Computed values

When Sc₆CSb [R3̄] is calculated with PBEsol, the unit cell volume (hexagonal axes) is 492.6 Å³, the number of formula units Z is 3 and the volume per atom is 20.52 Å³.

When HfRuCoAl [F-43m] is calculated with PBEsol, the unit cell volume is 224.6 Å³, the number of atoms in the cell is 16 and the volume per atom is 14.04 Å³.

When Sr2HfTe4 [Pbam] is calculated with HSE06, the unit cell volume is 490.1 Å³ and the number of atoms in the cell is 14.

When NbWCo₂ [P3̄] is calculated with r2SCAN, the unit cell volume is 1127 Å³ and the number of formula units Z is 20.

We ran mBEEF on Sr₂IrH₅ [I4mm] and found that its unit cell volume (Z = 2) is 227.0 Å³.

When LaInCN₂O₂ [P3m1] is calculated with LDA, the unit cell volume (Z = 1) is 99.70 Å³.

When KNa2RhBr6 [R3] is calculated with r²SCAN+rVV10, the unit cell volume (hexagonal axes) is 873.3 Å³ and the number of atoms in the cell is 30.

We ran r2SCAN on ZrB₈ [C2/m] and found that its unit cell volume is 1191 Å³ and its number of formula units Z is 16.

We ran PET-OMat-S (machine-learned potential) on TaWAl₁₀ [P312] and found that its unit cell volume (Z = 1) is 190.0 Å³ and its volume per atom is 15.83 Å³.

We ran MACE-MPA-0 (machine-learned potential) on LaGeTeO₆ [P312] and found that its unit cell volume is 126.7 Å³ and its number of atoms in the cell is 9.

When ScAl3N4 [Pm] is calculated with vdW-DF2, the unit cell volume (8 atoms) is 95.32 Å³.

When MnFeSi [Pnma] is calculated with r2SCAN, the unit cell volume is 146.9 Å³ and the number of formula units Z is 4.

When PtS2 [P21/c] is calculated with r²SCAN+D4, the unit cell volume is 118.4 Å³ and the number of formula units Z is 2.

When Ru2CuAl [Fm-3m] is calculated with r²SCAN+rVV10, the unit cell volume (Z = 4) is 205.8 Å³.

We ran MACE-MPA-0 (machine-learned potential) on Hf₄MoPd [P4/mmm] and found that its unit cell volume is 118.0 Å³ and its number of formula units Z is 1.

We ran revTPSS on zincblende beryllium sulfide and found that its unit cell volume (Z = 4) is 115.9 Å³.

We ran MACE-MPA-0+D3(BJ) (machine-learned potential) on Sc₂InAl₂N₅ [I4/mmm] and found that its unit cell volume (20 atoms) is 211.3 Å³.

We ran HISS on SrPtSi₂ [R3̄m] and found that its unit cell volume (hexagonal axes, 12 atoms) is 246.3 Å³ and its volume per atom is 20.52 Å³.

We ran vdW-DF-cx on Rh₂In₃ [P3̄m1] and found that its unit cell volume is 94.94 Å³ and its number of atoms in the cell is 5.

When NaZnScSe₃ [Pnma] is calculated with r²SCAN+rVV10, the unit cell volume is 543.8 Å³ and the number of atoms in the cell is 24.

We ran PBEsol on CrAu₂Ni [I4̄m2] and found that its unit cell volume (8 atoms) is 115.5 Å³.

We ran PET-OMAD-S (machine-learned potential) on ZrPdSi [P6̄m2] and found that its unit cell volume (3 atoms) is 49.29 Å³ and its volume per atom is 16.43 Å³.

We ran optB88-vdW on Cd₃ZnS₂Te₂ [Pmm2] and found that its unit cell volume is 234.0 Å³, its number of formula units Z is 1 and its volume per atom is 29.25 Å³.

When lithium chloride [P6₃mc] is calculated with WC, the unit cell volume (4 atoms) is 82.26 Å³.